Simulation summary

compound & symmetry & case & theory & remark & result \\
\hline
NbMoSe4 & Cmm2 & - & SCAN+rVV10 & - & E$_{form}$ -0.79 eV per atom \\
Cd3In3P3Se2S & Cm & at 1.5 GPa & WC & - & calculated band gap 0.50 eV \\
SrMoS4 & I41/a & - & r2SCAN+D3(BJ)-ATM & - & lowest ω$_{opt}$(Γ) (< 0 if imaginary) 27.15 cm⁻¹ \\
P-31m Ta2N(10-10) on Ia-3 Lu2O3(100) & - & - & r2SCAN+rVV10 with HSE06 band edges & this method failed a lab check: a barrier's change between two metals on one substrate & n-type SBH 1.47 eV; p-type SBH 4.24 eV \\